Computed values

With PET-OMat-S (machine-learned potential), we obtain for FeSe2 (space group C2/m) a cell volume of 309.0 Å³ and a number of formula units Z of 6.
Calculations on ZrTiC2 (space group R-3m) with r2SCAN yield a cell volume (hexagonal axes) of 139.4 Å³ and a number of formula units Z of 3.
With MACE-MPA-0 (machine-learned potential), we obtain for CuAl3 (space group P4/mmm) a cell volume of 60.24 Å³ and a number of formula units Z of 1.
Calculations on SnPbSeTe (space group P6_3mc) with r2SCAN+rVV10 yield a cell volume of 303.4 Å³ and a number of atoms in the cell of 8.
Calculations on KMnBr3 (space group Pnma) with r2SCAN+U yield a cell volume (20 atoms) of 581.0 Å³ and a volume per atom of 29.05 Å³.
Calculations on Mg2Zn4Se3S2Te (space group P1) with r2SCANh+SOC yield a cell volume of 283.5 Å³ and a number of atoms in the cell of 12.
Calculations on MgMn3Mo4O16 (space group P2) with r2SCAN+U yield a cell volume (Z = 1) of 271.0 Å³ and a volume per atom of 11.29 Å³.
Calculations on Ca2MgBiN (space group P4/mmm) with r2SCAN yield a cell volume (5 atoms) of 106.2 Å³.
With r2SCAN, we obtain for Zn2PdPt3Si4 (space group C2) a cell volume of 320.9 Å³ and a number of atoms in the cell of 20.
With r2SCAN, we obtain for LiBeZrAu (space group F-43m) a cell volume (Z = 4) of 244.4 Å³ and a volume per atom of 15.28 Å³.
With r2SCAN, we obtain for CsNaMoCl6 (space group P312) a cell volume (9 atoms) of 308.0 Å³.
Calculations on zinc-blende GaAs (space group F-43m) with r2SCAN yield a cell volume (Z = 4) of 182.0 Å³.
With r2SCAN, we obtain for Hf2N2Te (space group P2_1/m) a cell volume of 180.8 Å³, a number of atoms in the cell of 10 and a volume per atom of 18.08 Å³.
With r2SCAN, we obtain for Al4P2AsSb (space group Amm2) a cell volume of 370.3 Å³ and a number of formula units Z of 2.
With optPBE-vdW, we obtain for Mg2KAlTe4 (space group I-42m) a cell volume (Z = 2) of 562.3 Å³ and a volume per atom of 35.15 Å³.
With LDA, we obtain for Cd2PbHg3S3Se3 (space group P31m) a cell volume (Z = 1) of 326.7 Å³.
With r2SCAN, we obtain for Ca7Pt4Sn13 (space group P4/m) a cell volume of 610.6 Å³ and a number of formula units Z of 1.
With r2SCAN, we obtain for PbCrO4 (space group P2_1/c) a cell volume (24 atoms) of 352.6 Å³.
Calculations on CsNa2AsO4 (space group I-42m) with PBEsol yield a cell volume of 268.0 Å³ and a number of formula units Z of 2.
With HSE06, we obtain for Cu2Mg7O9 (space group I4/mmm) a cell volume (Z = 6) of 1012 Å³.
Calculations on Bi2VAsO8 (space group I-4) with PBE yield a cell volume (Z = 2) of 314.9 Å³ and a volume per atom of 13.12 Å³.
Calculations on In2AlSb3 (space group P3m1) with PBEsol yield a cell volume of 196.6 Å³ and a number of formula units Z of 1.
With PBEsol, we obtain for Mg2AgO6Cl (space group R3) a cell volume (hexagonal axes, Z = 3) of 377.4 Å³.
Calculations on Li13Co6RuO20 (space group P2) with r2SCAN+U yield a cell volume (Z = 1) of 322.4 Å³.
Calculations on MgPt5As (space group P4/mmm) with MACE-MPA-0 (machine-learned potential) yield a cell volume of 112.7 Å³ and a number of formula units Z of 1.
Calculations on Zr3TiCo4Sb4 (space group P-43m) with r2SCAN yield a cell volume of 217.9 Å³, a number of formula units Z of 1 and a volume per atom of 18.16 Å³.
With PBEsol, we obtain for ZrPtSi (space group Pnma) a cell volume of 192.7 Å³ and a number of atoms in the cell of 12.
Calculations on Hf2Zr2N3 (space group C2/m) with r2SCAN+D3(BJ)-ATM yield a cell volume of 188.3 Å³, a number of formula units Z of 2 and a volume per atom of 13.45 Å³.
Calculations on AlSF (space group P-1) with HSE06+D3(BJ) yield a cell volume (Z = 2) of 97.81 Å³.
With Stillinger-Weber (force field), we obtain for Cd5S3SeTe (space group R3m) a cell volume (hexagonal axes) of 811.1 Å³ and a number of formula units Z of 3.
With r2SCAN, we obtain for Sr15CuGe16O48 (space group I4mm) a cell volume (Z = 2) of 1763 Å³ and a volume per atom of 11.02 Å³.
With SevenNet-0 (machine-learned potential), we obtain for Cs2TcFCl5 (space group I4mm) a cell volume of 566.6 Å³, a number of formula units Z of 2 and a volume per atom of 31.48 Å³.